Cd4OF6 [P42/nmc] | r2SCAN meta-GGA | density-of-states mass of conduction electrons 0.37 m_0 | NC (300 K) 5.7e+18 cm^-3 | energy separation to the next conduction band 3.20 eV | effective hole mass 6.4 m_0 | density of states effective mass of holes 14 m_0 | effective density of states at the valence band edge at 300 K 1.3e+21 cm^-3